compound; symmetry; theory; remark; result
B6N3AsP2; P31m; MACE-MPA-0 (machine-learned potential); -; volume of the conventional unit cell (Z = 1) 112.0 Å³
wurtzite beryllia; No. 186; PBE+D3; -; "volume of the conventional unit cell 27.40 Å³; number of atoms in the cell 4"
SnTiCa₂O₆; No. 123; MACE-MPA-0 (machine-learned potential); -; volume of the conventional unit cell (Z = 1) 126.1 Å³
W₁₂Sc₇PtO₄₈; No. 1; DFT-r2SCAN; -; "volume of the conventional unit cell 1241 Å³; number of formula units Z 1"
ZnCdCa₂S₄; No. 123; DFT (LDA); -; volume of the conventional unit cell (8 atoms) 159.2 Å³
TiMnCu₂S₄; No. 121; MACE-MPA-0 (machine-learned potential); not the ground state; volume of the conventional unit cell (Z = 2) 313.2 Å³
GeSi₂O₆; No. 15; DFT-r2SCAN; -; "volume of the conventional unit cell 390.2 Å³; number of formula units Z 4; volume per atom 10.84 Å³"
CaBa₂S₃; No. 164; DFT-PBEsol; -; "volume of the conventional unit cell 170.6 Å³; number of atoms in the cell 6"
Bi₄Zn₂CaSr; No. 107; r²SCAN+rVV10; -; "volume of the conventional unit cell 451.2 Å³; number of formula units Z 2"
CaPdN; P42/mmc; DFT-r2SCAN; -; volume of the conventional unit cell (6 atoms) 99.78 Å³
Ca12Rh5; I4/m; DFT-r2SCAN; -; volume of the conventional unit cell (Z = 2) 895.6 Å³
Ti₃Lu₄O₁₂; No. 2; DFT-r2SCAN; -; volume of the conventional unit cell (Z = 1) 222.1 Å³
LiErSe2; R-3m; DFT-r2SCAN; -; volume of the conventional unit cell (hexagonal axes, Z = 3) 271.4 Å³
Pt₃NiGeSi₃; No. 6; PET-OMat-S (machine-learned potential); -; "volume of the conventional unit cell 119.4 Å³; number of atoms in the cell 8"
Be₃Zn₂HgTe₆; No. 26; DFT-r2SCAN; -; "volume of the conventional unit cell (24 atoms) 635.0 Å³; volume per atom 26.46 Å³"
Ni₄Pd₃Fe; No. 139; DFT-r2SCAN; -; volume of the conventional unit cell (16 atoms) 199.9 Å³